First-principles data

We ran PBEsol on Nb3Ru4Al (No. 123) and found that its conventional cell volume (Z = 1) is 119.6 Å³.
When ScAl2Ga2N5 (No. 44) is calculated with r²SCAN, the volume of the unit cell is 231.8 Å³, the number of formula units Z is 2 and the volume per atom is 11.59 Å³.
We ran r2SCAN+rVV10 on ZnAlSbSe (No. 160) and found that its cell volume V (hexagonal axes, Z = 3) is 311.0 Å³ and its volume per atom is 25.92 Å³.
When NaSnP (No. 186) is calculated with rev-vdW-DF2, the cell volume (6 atoms) is 153.7 Å³.
When Ga5As2Sb3 (R3m) is calculated with r²SCAN, the unit cell volume (hexagonal axes) is 792.5 Å³ and the number of atoms in the cell is 30.
When BiHf7Si7BO32 (No. 111) is calculated with r2SCAN+rVV10, the unit-cell volume (Z = 1) is 509.3 Å³ and the volume per atom is 10.61 Å³.
When Bi4Se3Te3 (C2/m) is calculated with PBE+D3(BJ), the unit-cell volume (20 atoms) is 619.1 Å³ and the volume per atom is 30.96 Å³.
We ran r2SCAN+rVV10 on La3IrSb (No. 62) and found that its conventional cell volume (Z = 4) is 619.8 Å³.